DFT results

Crystal  Space group  Case  Theory  Seebeck coefficient α (no doping, 300 K, 1/τ ∝ DOS) [μV/K]
Li2 Tb1 Tl1  #225  temperature: 300  scattering in proportion to the density of states in r²SCAN with spin-orbit coupling  11
As1 La4 P3  #221  temperature: 300  scattering in proportion to the density of states in PBEsol with spin-orbit coupling  -53